1. Ce5Th3N8 (space group R-3m): r2SCAN unit cell volume (hexagonal axes, 48 atoms) 813.1 Å³
2. Zr8NO2 (space group P-3m1): r²SCAN+D3(BJ) unit-cell volume (11 atoms) 201.4 Å³
3. cubic MgHfF₆ (space group No. 225): HSE06 volume of the conventional unit cell 507.8 Å³, number of atoms in the cell 32
4. hexagonal Sc₂Tc₃Si (space group No. 194): r2SCAN cell volume V (12 atoms) 195.8 Å³, volume per atom 16.32 Å³
5. tetragonal Ta₂Cr (space group No. 139): SevenNet-0 (machine-learned potential) (remark: doubtful: it relaxed to a cell whose proportions differ from the given one's by over 8%) unit cell volume (6 atoms) 97.44 Å³, volume per atom 16.24 Å³
6. triclinic Hg₃AsPCl₂ (space group No. 1): rev-vdW-DF2 unit cell volume (Z = 1) 196.3 Å³
7. trigonal RbHf₆N₇ (space group No. 156): r2SCAN unit cell volume (Z = 1) 178.9 Å³, volume per atom 12.78 Å³
8. VNb2 (space group Cmmm): PBEsol unit cell volume 192.8 Å³, number of atoms in the cell 12, volume per atom 16.07 Å³
9. Eu3FeO6 (space group Cmc21): r2SCAN unit cell volume (40 atoms) 564.0 Å³
10. triclinic Rb₆SbTe₅O₁₁F₇ (space group No. 2): r²SCAN+rVV10 conventional cell volume (60 atoms) 1154 Å³, volume per atom 19.24 Å³
11. trigonal V₂C (space group No. 164): PBE unit cell volume 32.73 Å³, number of atoms in the cell 3, volume per atom 10.91 Å³
12. tetragonal ScNi₂Si₂ (space group No. 139): r2SCAN unit cell volume 137.2 Å³, number of atoms in the cell 10